First-principles data

Crystal, Symmetry, System, Functional, Result
PtNiHf4, I422, -, r2SCAN, Im ε_inter at ħω = 0.5 eV 122; Im ε_inter at ħω = 0.75 eV 87; Im ε_inter at ħω = 1 eV 57; Im ε_inter at ħω = 1.25 eV 39; Im ε_inter at ħω = 1.5 eV 29; Im ε_inter at ħω = 2 eV 19
TaWSi4, C2/m, -, r2SCAN, elastic constant C11 511 GPa; elastic constant C12 112 GPa; elastic constant C13 76.9 GPa; elastic constant C22 340 GPa; elastic constant C23 148 GPa; elastic constant C33 391 GPa
Sc3GeTe2, Immm, same cell size and shape as Sc3SiTe2, PBEsol, lowest zone-centre optic mode frequency (negative when imaginary) 66.55 cm-1
Y4Rh3Zn, P4/mmm, -, r2SCAN, "resistivity × MFP, worst axis 12.9 ×10⁻¹⁶ Ω m²"
Mg5Pd4Sn, P4/mmm, "(110) surface, 6.6 Å film", r2SCAN, workfunction 4.10 eV
ordered Mg0.8Zn0.2O, C2/m, "magnesium vacancy (VMg), 4i site at (0.2, 0, 0.8), under the growth conditions most favorable for the defect", r²SCAN with HSE06 band edges, "defect formation energy ΔHD,q (q = +2, EF = EV) 3.71 eV; defect formation energy ΔHD,q (q = -1, EF = EV) 4.62 eV; defect formation energy ΔHD,q (q = -2, EF = EV) 6.27 eV"
AlAsO4 (aluminum arsenate), P3121, -, PBEsol, εs 5.3
ordered Sr0.75Ca0.25O, Cmmm, "lithium incorporated on the calcium sublattice (LiCa), under the most favorable growth conditions for the defect", r²SCAN with HSE06 band edges, midgap formation energy 0.21 eV